C14H17N3O2 in P-1; r2SCAN+rVV10; calculated band gap: 2.82 eV
monoclinic Hg2 Mg3 Se3 Te2 in Cm, monoclinic; HSE06; calculated band gap: 1.43 eV